First-principles data

compound  space group  method  result
Ba$_{6}$VMn$_{3}$O$_{14}$ (barium vanadium manganese oxide)  Amm2, No. 38  PBE+U  unit cell volume 685.9 Å³; number of atoms in the cell 48
LiGaSi$_{2}$N$_{4}$  Pmn2$_{1}$, No. 31  r2SCAN+rVV10  unit cell volume (Z = 2) 157.1 Å³